First-principles data

Compound	Symmetry	System	Theory	Mean outward relaxation of the nearest neighbours around the defect [Å]	Largest atomic shift in the host crystal [Å]
Al2Cu2Ca	I4/mmm, tetragonal	V_Cu^{×} defect (4-fold site), 30 atoms/cell	r2SCAN	-0.425	0.453
Zn3MgSi2O8	Imm2, orthorhombic	V_Zn^{×} defect (4-fold site), 28 atoms/cell	r2SCAN	0.069	0.077
Cu4GaP10	R3m	neutral Cu vacancy (4-fold site), 30-atom cell	r2SCAN	-0.105	0.106
TcK3C4N4O2	P-1, triclinic	V_K^{×} defect (4-fold site), 28 atoms/cell	r2SCAN	0.236	0.363
Ti10Si7	P-31m, trigonal	V_Ti^{×} defect (site 2 of 3), 34 atoms/cell	r2SCAN	-0.022	0.151
Pd4Cu3Sn2	C2/m	neutral Sn-on-Cu antisite (next to 8 Pd and 4 Sn), 36-atom cell	r2SCAN	0.053	0.165
W3Ta4	I4/mmm, tetragonal	W_Ta^{×} defect (next to 9 Ta and 5 W), 35 atoms/cell	r2SCAN	-0.014	0.030
Ba2SrIn	P4mm	neutral Sr vacancy, 32-atom cell	r2SCAN	-0.020	0.524
Zr3Hf2N4	P-3m1, trigonal	V_Zr^{×} defect (6-fold site), 36 atoms/cell	r2SCAN	0.072	0.081
ordered Sn0.2Ge0.6Si0.2	P1, triclinic	V_Ge^{×} defect (next to 1 Si and 3 Sn), 30 atoms/cell	PBEsol	-0.457	1.053
ordered InP0.75Sb0.25	P1, triclinic	V_In^{×} defect (site 3 of 4), 32 atoms/cell	r2SCAN	-0.393	0.630
TlHgYMg	F-43m, cubic	V_Mg^{×} defect, 32 atoms/cell	r2SCAN	-0.108	0.124
Zn2Sn3MgO6	Cm, monoclinic	V_Sn^{×} defect (site 1 of 3), 24 atoms/cell	r²SCAN+D3(BJ)	0.303	1.053
HfCu8In3	P1	neutral In vacancy (next to 12 Cu, 3 Hf and 1 In), 36-atom cell	r2SCAN	-0.075	0.624
ScRh2CoB	P4/mmm	neutral Rh-on-B antisite, 30-atom cell	PBEsol	0.063	2.205
Al3Ga2Zn2	P-1, triclinic	V_Al^{×} defect (next to 6 Al, 3 Ga and 3 Zn), 28 atoms/cell	PBEsol	-0.069	0.144
WMo2Al	Fm-3m	neutral Al-on-Mo antisite, 32-atom cell	r2SCAN	0.039	0.055
In3Ag2RhLa3	P31m, trigonal	V_Ag^{×} defect, 27 atoms/cell	r2SCAN	-0.016	0.060